Computed values

Compound & Symmetry & Case & Functional & Remark & Result \\
\hline
HfZr2N3 & Immm & - & DFT-r2SCAN & - & absorption cross section per unit volume of a small sphere in water from 400 to 700 nm 69 μm²/μm³; absorption cross section per unit volume of a small sphere in water from 700 to 1350 nm 0.74 μm²/μm³ \\
Th2N2Te & I4/mmm & - & DFT-r2SCAN & - & elastic constant C11 199 GPa; elastic constant C12 54.5 GPa; elastic constant C13 41.4 GPa; elastic constant C33 115 GPa; elastic constant C44 18.8 GPa; elastic constant C66 85.8 GPa \\
wurtzite-derived CdGeN2 & - & light: 520, lifetime: 1, gap: HSE06, bands: semilocal & HSE06, with r2SCAN's spin-orbit correction & - & calculated bandgap of the PV cell absorber 2.30 eV \\
BaCaZn2In2 & P-3m1 & - & DFT-r2SCAN & - & lightness (L*) 80; a* (CIELAB colour) 0.00; colour coordinate b* 8; C* (CIELAB color) 8 \\
gallium vanadium oxide (GaVO4) & C2/m & cell parameters taken from AlVO4 & r2SCAN+D3(BJ) & - & calculated band gap 2.5 eV \\
rhombohedral AlF3 & - & ruthenium in an interstitial position (Ru_i) & DFT-HSE06 & further charges may be stable & PL band width W(300 K) for hole capture by the +1 state 0.95 eV \\
intermetallic Co4Zn3Sn & I4/mmm & - & DFT-HSE06 & - & V/N 12 A^3/atom \\
calcium copper vanadium oxide (CaCu3V4O12) & R-3 & - & r2SCAN+U & - & elastic constant C15 -5.7 GPa \\